orthorhombic Ba₂In₅P₅ [Pnma], (001) slab, outermost layer Ba₂InP, subsurface InP, In and P, from the bulk band edges
functional: HSE
surface ionization energy: 3.1 eV

CdBe4Te5 [I-4], (120) surface
functional: r2SCAN+rVV10
surface ionization energy: 5.5 eV